Computed values

According to r2SCAN meta-GGA, an Ag/Cd$_2$SeTe(001) Schottky contact has an interface energy of 0.57 J/m².
At the r2SCAN meta-GGA level, Ta2Si on Si(111), with segregated Zn shows an interface energy of 1.42 J/m².
At the r2SCAN meta-GGA level, ScGa2 on AlAs(001) shows an interface energy of 0.56 J/m².
At the r2SCAN meta-GGA level, a Ni$_2$Ge/BeTe(001) Schottky contact shows an interface energy of 1.38 J/m².
According to r2SCAN meta-GGA, YSb on diamond(001) has an interface energy of 4.88 J/m².
According to r2SCAN meta-GGA, a HfNi$_2$Ga/GaAs(110) Schottky contact has an interface energy of 0.63 J/m².
According to r2SCAN meta-GGA, YGa on β-Ga2O3(100) has an interface energy of -4.31 J/m².
According to r2SCAN meta-GGA, a Ca$_5$Si$_3$/Ge(111) Schottky contact has an interface energy of 0.02 J/m².
According to r2SCAN meta-GGA, an Y$_5$Sn$_3$/GaN(0001) Schottky contact has an interface energy of 0.12 J/m².
At the r2SCAN meta-GGA level, a VSi$_2$/Si(001) Schottky contact, with segregated Sb shows an interface energy of 1.73 J/m².
According to r2SCAN meta-GGA, a PtSn$_2$/GaAs(001) Schottky contact has an interface energy of 0.84 J/m².
According to r2SCAN meta-GGA, a La$_3$In/ZnTe(110) Schottky contact has an interface energy of -1.92 J/m².
According to r2SCAN meta-GGA, a RhIn/Ge(001) Schottky contact has an interface energy of 0.64 J/m².
According to r2SCAN meta-GGA, TiRh3 on c-BN(001) has an interface energy of 2.90 J/m².
According to r2SCAN meta-GGA, a Hf/AlSb(110) Schottky contact has an interface energy of 0.352 J/m².
According to r2SCAN meta-GGA, a MoRh$_3$/3C-SiC(001) Schottky contact has an interface energy of 1.36 J/m².
According to r2SCAN meta-GGA, TiN on Si(001) has an interface energy of 2.17 J/m².
At the r2SCAN meta-GGA level, a PtBi$_2$/3C-SiC(001) Schottky contact shows an interface energy of 0.92 J/m².
At the r2SCAN meta-GGA level, an YB$_{12}$/InGaAs$_2$(110) Schottky contact shows an interface energy of 1.78 J/m².
According to r2SCAN meta-GGA, an YSe/SiGe(001) Schottky contact has an interface energy of 0.21 J/m².
At the r2SCAN meta-GGA level, a TiCu$_2$Al/InGaAs$_2$(110) Schottky contact shows an interface energy of 0.86 J/m².
At the r2SCAN meta-GGA level, a ScIr$_2$/β-Ga$_2$O$_3$($\bar{2}$01) Schottky contact shows an interface energy of -0.45 J/m².
At the r2SCAN meta-GGA level, Cd on AlGaAs2(001) shows an interface energy of 0.560 J/m².
According to r2SCAN meta-GGA, a TiSi$_2$/Si(001) Schottky contact, with segregated Cl has an interface energy of 1.43 J/m².
At the r2SCAN meta-GGA level, TaAl3 on AlGaAs2(110) shows an interface energy of 1.22 J/m².
According to r2SCAN meta-GGA, HfRh on diamond(110) has an interface energy of 2.94 J/m².
At the r2SCAN meta-GGA level, an YAu/4H-SiC(000$\bar{1}$) Schottky contact shows an interface energy of 1.16 J/m².
According to r2SCAN meta-GGA, Sb on Ga2AsSb(110) has an interface energy of 0.58 J/m².
According to r2SCAN meta-GGA, Ta2Ni on β-Ga2O3(001) has an interface energy of -1.14 J/m².
According to r2SCAN meta-GGA, a Sn/ZnS(110) Schottky contact has an interface energy of 0.50 J/m².
At the r2SCAN meta-GGA level, ScGa2 on GaN(10-10) shows an interface energy of 0.63 J/m².
According to r2SCAN meta-GGA, a V$_2$H/AlN(0001) Schottky contact has an interface energy of 2.24 J/m².